Computed values

We ran r²SCAN on Ba$_2$MgGa$_3$Al$_4$ [P$\bar{4}$m2] and found that its average imaginary part of the interband relative permittivity (800–2500 nm) is 31.
We ran optB86b-vdW+U on Zn$_2$GaPN$_4$ [I$\bar{4}$] and found that its hole conductivity effective mass (directional harmonic mean) is 1.063 m0.
We ran r²SCAN+rVV10 with HSE06 band edges on a HfN (100)/Sr$_2$NI (10$\bar{1}$1) stack (remark: this method failed a lab check: a barrier's change between two metals on one substrate) and found that its E$_c$ − E$_F$ at the interface is 1.20 eV and its E$_F$ − E$_v$ at the interface is 1.60 eV.
We ran r²SCAN on La$_6$Ir$_3$Cu [P2$_1$/m] and found that its mean Bader charge on lanthanum atoms is 1.24 e, its mean Bader charge on iridium atoms is -2.05 e and its mean Bader charge on copper atoms is -1.31 e.
When ZrSe$_2$/HfNBr bilayer is calculated with r²SCAN+rVV10 with HSE06 band edges (remark: this method failed a lab check: barrier for holes), the valence-band edge of HfNBr above that of ZrSe$_2$ is -0.999 eV.
We ran r²SCAN+D3(BJ) on Sc$_2$BiSbSe$_6$ [Cm] ([001], [010] shear strain component = +4.5%) and found that its hole conductivity effective mass (directional harmonic mean) is 0.612 m0, its energy difference ΔE with respect to the unstrained lattice is 5.269 meV/atom and its σ$_{shear}$ is 1.442 GPa.
When CuCoF$_7$ [Imma] is calculated with r²SCAN+U, the hole eff. mass (b direction) is 3.5 m0, the a-axis hole mass m$_h$,a is 8.4 m0 and the effective mass of holes in the c direction is 9.9 m0.
We ran r²SCAN on Pd2SbTe3 [P-3m1] and found that its D(E$_F$) is 0.48 per eV per atom.